Computed values

| compound | symmetry | theory | remark | result |
|---|---|---|---|---|
| Bi2Ni2Pr | P4/nmm | r2SCAN | - | mean Bader basin volume (Pr) 22.5 Å³; mean Bader basin volume (Ni) 16.2 Å³; mean Bader basin volume (Bi) 26.9 Å³ |
| ordered CdS0.75Se0.25 | Pmmm | r2SCAN | - | bulk modulus 80 GPa |
| LuOI | P4/nmm | rev-vdW-DF2 | without LO-TO splitting | highest zone-center phonon 535 cm-1 |
| Cu2AlF6 | Pnnm | r2SCAN | - | electron mass (along c) 9.1 m_e |